Within PBEsol, Zn5Mg2O7 (Imm2, #44) (ordered Imm2 structure with 48% unlike-atom pairs) is found to have an E_rel (reference: Imm2 ordering, 29% unlike pairs) of -3.612 meV atom⁻¹.